First-principles data

With r2SCAN+rVV10, we obtain for a face-centered cubic Pt(100)/hexagonal MnBi(10-10) stack a work of separation W_sep of 2.84 J m⁻², a shortest interfacial contact distance of 2.51 Å and a contact potential difference of 1.40 eV.
With r2SCAN+rVV10, we obtain for Sn4SBr6 (C2/m) an energy above the convex hull of 12 meV atom⁻¹, an atomisation energy per atom of 3.11 eV atom⁻¹, a density of 4.92 g/cc and a DFT+SOC formation energy of -0.751 eV atom⁻¹.
With r2SCAN+U, we obtain for KBaUO4 (I4mm) a magnitude of e²qQ/h at the Ba site of 63.3 MHz and a position of the highest-frequency peak in the barium NQR spectrum of 31.7 MHz.
Calculations on Na3AlTe3 (P2_1/c) with r2SCAN+rVV10 yield a ΔE(VB1–VB2) of 0.00 eV.